Calculated properties

Calculations on tetragonal Al3BP4 [P-4m2] with PET-OMAD-S (machine-learned potential) yield a lowest ω_opt(Γ) (< 0 if imaginary) of 106.0 cm-1, an orientation-averaged linear thermal expansion coefficient αL(300 K) of 3.471 ppm/°C, a mean Gruneisen parameter ⟨γ⟩ (300 K) of 0.546, a Cp at 300 K of 158.88 J/(mol K) and an entropy at 298.15 K of 154.08 J/(mol K).
Calculations on rhombohedral Bi [R-3m] with PET-OMAD-S (machine-learned potential) yield a lowest ω_opt(Γ) (< 0 if imaginary) of 64.16 cm-1, an orientation-averaged linear thermal expansion coefficient αL(300 K) of 10.84 ppm/°C, a mean Gruneisen parameter ⟨γ⟩ (300 K) of 0.913, a Cp at 300 K of 24.89 J/(mol K) and an entropy at 298.15 K of 54.98 J/(mol K). As measured, it has a linear thermal expansion coefficient of 13.3 10⁻⁶/K, a Grüneisen parameter of 1.1, a heat capacity of 25.1 J/(mol K) (historical Dulong-Petit data) and a standard entropy of 13.6 cal/(mol K) (metallic, 298 K).